{"compound": "Ni3Pt2Cu", "space_group": "C2/m", "method": "DFT-r2SCAN", "density [g/cm³]": 14}
{"compound": "K2Na3B3", "space_group": "I4/mmm", "system": "NM calculation", "method": "DFT-r2SCAN", "density [g/cm³]": 1.25, "cohesive energy [eV/atom]": 2.93, "states at Fermi level [per eV per atom]": 0.269}
{"compound": "Sc3WN5", "space_group": "I-4m2", "method": "DFT-r2SCAN", "density [g/cm³]": 5.72, "cohesive energy [eV/atom]": 6.28, "states at Fermi level [per eV per atom]": 0.25}
{"compound": "cubic Sc2O3", "space_group": "Ia-3", "method": "DFT-r2SCAN", "density [g/cm³]": 3.85, "energy above competing phases [meV/atom]": -898, "cohesive energy [eV/atom]": 7.17, "lab value": "density = 3.864 g/cm³ (body-centred cubic), cohesive energy = 7.07 eV per atom (heats of formation)"}
{"compound": "Ca2OBr2", "space_group": "Pnma", "method": "DFT-r2SCAN", "density [g/cm³]": 3.28, "energy above competing phases [meV/atom]": 17, "cohesive energy [eV/atom]": 4.59}
{"compound": "Ca3WO6", "space_group": "P21/c", "method": "DFT-r2SCAN", "density [g/cm³]": 5.18, "energy above competing phases [meV/atom]": 8, "cohesive energy [eV/atom]": 6.19}
{"compound": "K2In2B2P4O16(OH)2", "space_group": "P-1", "method": "DFT-r2SCAN", "density [g/cm³]": 3.42, "energy above competing phases [meV/atom]": -17, "cohesive energy [eV/atom]": 5.24}
{"compound": "Li2MnTeO6", "space_group": "R3", "method": "r2SCAN+U", "density [g/cm³]": 5.17, "energy above competing phases [meV/atom]": 73}
{"compound": "La6Pd13Zn4", "space_group": "Im-3m", "method": "DFT-r2SCAN", "density [g/cm³]": 8.98, "energy above competing phases [meV/atom]": -23, "cohesive energy [eV/atom]": 4.42, "states at Fermi level [per eV per atom]": 0.39}
{"compound": "BaCaSi4", "space_group": "P6/mmm", "system": "superlattice with 2/2 periodicity", "method": "DFT-r2SCAN", "density [g/cm³]": 3.542, "mean distance to the nearest neighbour [Å]": 2.676, "lattice constant a [Å]": 4.079, "lattice constant c [Å]": 18.85, "mean distance from Ba to its 12 nearest neighbours [Å]": 3.480, "mean distance from Ca to its 12 nearest neighbours [Å]": 3.190}
{"compound": "Lu2Bi2Te2O9Cl2", "space_group": "P1", "method": "r2SCAN+U", "density [g/cm³]": 7.35, "energy above competing phases [meV/atom]": 61}
{"compound": "KZrSnF7", "space_group": "Pmna", "method": "DFT-r2SCAN", "remark": "elastically unstable", "density [g/cm³]": 4.11}